Simulation summary

With PET-OMAD-S (machine-learned potential), we obtain for Zr2TiGe2 (P4/mbm) a volume of the unit cell (Z = 2) of 179.2 Å³.

Calculations on CaLu2ZrTe6 (C2/m) with r²SCAN+rVV10 yield a unit-cell volume (20 atoms) of 666.0 Å³.